Computed values

Crystal; Symmetry; Functional; Result
ThBi2; P4/nmm; r2SCAN; "unit-cell volume 193.5 Å³; number of formula units Z 2"
Mg2TaNi3Bi3; Cc; r2SCAN; "unit-cell volume 699.5 Å³; number of formula units Z 4"
MgCN₂; R-3m; PET-OMat-S (machine-learned potential); "unit-cell volume (hexagonal axes, Z = 3) 134.4 Å³; volume per atom 11.20 Å³"
Sr₂TiSnO₆; Fm-3m; MACE-MPA-0 (machine-learned potential); unit-cell volume (40 atoms) 519.9 Å³
Zr₄PdPt₃Ge₄; Pm; PET-OMat-S (machine-learned potential); "unit-cell volume 208.8 Å³; number of formula units Z 1; volume per atom 17.40 Å³"
ScWC₂; P6₃/mmc; r2SCAN; unit-cell volume (Z = 2) 88.56 Å³
Zr4MnPd3; P4/mmm; r2SCAN; unit-cell volume (8 atoms) 148.4 Å³
Mg₅ZnO₆; R32; WC; "unit-cell volume (hexagonal axes) 407.5 Å³; number of formula units Z 3"
Lu₂IrGeTe; R3m; r2SCAN; "unit-cell volume (hexagonal axes, Z = 3) 349.9 Å³; volume per atom 23.33 Å³"
GaAl₃N₄; Pm; HSE06+D3; "unit-cell volume 83.04 Å³; number of atoms in the cell 8; volume per atom 10.38 Å³"
NbSiC₂; R3m; MACE-MPA-0 (machine-learned potential); "unit-cell volume (hexagonal axes) 152.9 Å³; number of atoms in the cell 12"
Nb4Se3S3; Pm; HISS+SOC; "unit-cell volume 189.7 Å³; number of atoms in the cell 10"
TlSnSbO6; P312; r2SCAN; "unit-cell volume 115.6 Å³; number of formula units Z 1"
In₃AlB₂N₆; Cm; PBEsol; "unit-cell volume 264.3 Å³; number of formula units Z 2"
TaPdRhAl; I4/mmm; PET-OMAD-S (machine-learned potential); "unit-cell volume (Z = 4) 232.2 Å³; volume per atom 14.51 Å³"
Ra₂Sn; Fm-3m; PET-MAD-S 1.6 (machine-learned potential); "unit-cell volume 623.8 Å³; number of formula units Z 4"